Calculated properties

At the PET-OMAD-S (machine-learned potential) level, Cs2ZrBr6 [P-3m1] shows a volume of the conventional unit cell of 310.7 Å³ and a number of formula units Z of 1.

According to r2SCAN+SOC, Tl2KRbCl4 [P2/m, no. 10] has a cell volume V of 267.5 Å³ and a number of atoms in the cell of 8.

According to LDA, GeBiSbTe4 [R3m, no. 160] has a volume of the unit cell (hexagonal axes) of 638.8 Å³ and a number of formula units Z of 3.

At the PET-MAD-S 1.6 (machine-learned potential) level, AuCs2I [R3m, no. 160] shows a cell volume V (hexagonal axes) of 625.4 Å³, a number of atoms in the cell of 12 and a volume per atom of 52.12 Å³.